Simulation summary

O'3-NiNaO$_2$ (at 300 K) was studied in r2SCAN+U, where its frequency at which the normalised accumulated lattice thermal conductivity reaches 50% equals 147 cm^-1 and its frequency at which the normalised accumulated lattice thermal conductivity reaches 90% equals 308 cm^-1.